Simulation summary

orthorhombic ULiRbS₃ (Cmcm) by r2SCAN+rVV10 => energy above hull (E_hull) 0.0 meV atom⁻¹, atomisation energy per atom 4.67 eV per atom, D_calc 4.67 g/cm^3, formation energy E_f calculated with spin–orbit coupling (SOC) -1.726 eV per atom
AgInTe2 (I-42d), electrons by HSE06 with spin–orbit coupling => maximum S²σ/τ at 900 K for abs(S) ≥ 100 μV/K 5.4 ×10¹⁰ W/(m K² s)
Tl3YAc2Se6 (C2/m) by r2SCAN+rVV10 => volume 32.0 Å³/atom
triclinic V₄O₇F₅ (P1) by r2SCAN+U => energy above hull (E_hull) 7 meV atom⁻¹, D_calc 3.40 g/cm^3
auerbakhite (MnTl₂As₂S₅) by r²SCAN => avg. Bader charge (Tl) 0.60 e, avg. Bader charge (Mn) 1.29 e, avg. Bader charge (As) 0.80 e, avg. Bader charge (S) -0.82 e
monoclinic V₄NiS₈ (C2/m), (201̄) surface, outermost layer a half-occupied layer of Ni, subsurface S, 2 S, S and 3 V, from the bulk band edges by r²SCAN => VBM depth below vacuum 5.41 eV
tetragonal InMg₂CuSe₄ (I4̄2m), (101) surface by r²SCAN => surface energy σ 0.53 J m⁻²
monoclinic RuSbAs (P2₁/c) by r²SCAN => m_h at 2° to the (001) plane normal 0.48 m₀, m_h* along b 0.62 m₀, m_h at 2° to [100] 1.3 m₀
monoclinic Ti₂La₂O₅Se₂ (C2/m) by r²SCAN => electron polaron coupling constant α 2.24, conduction-band polaron binding energy 137 meV, hole Fröhlich coupling constant 1.93, binding energy of the hole polaron 117 meV, effective LO phonon energy ħω_LO 60 meV
monoclinic Y₃NTe₃ (P2₁/c) by r2SCAN with spin–orbit coupling => intrinsic conductivity per unit relaxation time (σ/τ) at T = 900 K 0.0020 ×10¹⁸ per Ω m s
KCuSc2S4 (R3m) by r2SCAN+rVV10 => ΔH_f -1.77 eV per atom
PtNbSe4 (P2/m), on the lattice of ZrNbSe4 by r2SCAN+D3(BJ) => electronic density of states near the Fermi level (within about 0.2 eV) 0.540 states/eV per atom
Ta2VWN4 (P3m1), -3.6% biaxial strain in the (0001) plane by GGA-PBEsol => volume 9.4 Å³/atom
tetragonal Ba₂Pd₄Ge₃Bi (P4̄m2) by r²SCAN => 4p-projected electron count per Ge site in the occupied bands 3.0, barycentre of the filled part of the Ge 4p band referenced to the Fermi energy -2.83 eV, 6s-projected electron count per Bi site in the occupied bands 1.8, barycentre of the filled part of the Bi 6s band referenced to the Fermi energy -11.11 eV, 6p-projected electron count per Bi site in the occupied bands 3.5, barycentre of the filled part of the Bi 6p band referenced to the Fermi energy -2.99 eV
triclinic HfBa₄N₄ (P1̄) by r²SCAN => main component V_zz of the EFG tensor at Hf -17.5 ×10²¹ V/m², electric field gradient asymmetry η at the hafnium nucleus 0.64, Hf quadrupolar coupling constant C_Q (absolute value) 1430 MHz, highest nuclear quadrupole resonance frequency of hafnium 293 MHz
monoclinic C₁₂H₁₀O₁₂Pb₃ (C2/c) by r2SCAN+rVV10 => 6s-projected electron count per Pb site in the occupied bands 1.9, mean energy of the filled lead 6s states measured from the valence band edge -5.19 eV, 6p-projected electron count per Pb site in the occupied bands 0.9, mean energy of the filled lead 6p states measured from the valence band edge -3.15 eV, 1s-projected electron count per H site in the occupied bands 0.7, mean energy of the filled hydrogen 1s states measured from the valence band edge -4.81 eV